Computed values

We ran DFT-r2SCAN on LaCr4Al8 [I4/mmm] and found that its ρλ product along the least favorable axis is 65.2 ×10⁻¹⁶ Ω m².
We ran DFT-r2SCAN on Pd$_2$InSi [Pmmn, orthorhombic] and found that its ρλ product along the least favorable axis is 19.5 ×10⁻¹⁶ Ω m².
We ran DFT-r2SCAN on YCoGe$_3$ [I4mm, tetragonal] and found that its ρλ product along the least favorable axis is 23.4 ×10⁻¹⁶ Ω m².
When Ti2Pt9Cu [P4/mmm] is calculated with DFT-r2SCAN, the ρλ product along the least favorable axis is 14.7 ×10⁻¹⁶ Ω m².
When Sc$_8$Ag$_2$Al [C2/m, monoclinic] is calculated with DFT-r2SCAN, the ρλ product along the least favorable axis is 34.3 ×10⁻¹⁶ Ω m².
When CaPd2Au [R-3m] is calculated with DFT-r2SCAN, the ρλ product along the least favorable axis is 21.2 ×10⁻¹⁶ Ω m².
We ran DFT-r2SCAN on La2NiGaSi2 [Imm2] and found that its ρλ product along the least favorable axis is 33.3 ×10⁻¹⁶ Ω m².
We ran DFT-r2SCAN on Zr$_4$AsN$_3$ [P6$_3$/mmc, hexagonal] and found that its ρλ product along the least favorable axis is 33.5 ×10⁻¹⁶ Ω m².
We ran DFT-r2SCAN on BaMgNiGa$_2$ [P4/mmm, tetragonal] and found that its ρλ product along the least favorable axis is 36.5 ×10⁻¹⁶ Ω m².
When Ba2Sr5Zn [Pbam] is calculated with DFT-r2SCAN, the ρλ product along the least favorable axis is 121 ×10⁻¹⁶ Ω m² and the spin polarization P of the electric current is -20 %.
When Ni$_5$SnSb [P4/mmm, tetragonal] is calculated with DFT-r2SCAN, the ρλ product along the least favorable axis is 16.1 ×10⁻¹⁶ Ω m².
We ran r2SCAN+rVV10 on Ba$_2$IrCuN [P4/mmm, tetragonal] and found that its ρλ product along the least favorable axis is 26.1 ×10⁻¹⁶ Ω m².
When Li$_4$La$_3$Ge$_4$ [Immm, orthorhombic] is calculated with DFT-r2SCAN, the ρλ product along the least favorable axis is 60.9 ×10⁻¹⁶ Ω m².
We ran DFT-r2SCAN on AcCdSi [Imma] and found that its ρλ product along the least favorable axis is 35.6 ×10⁻¹⁶ Ω m².
We ran DFT-r2SCAN on Y10RhAl3 [P63/mmc] and found that its ρλ product along the least favorable axis is 75.8 ×10⁻¹⁶ Ω m².
When HfPt$_5$Ge [P4/mmm, tetragonal] is calculated with DFT-r2SCAN, the ρλ product along the least favorable axis is 51.5 ×10⁻¹⁶ Ω m².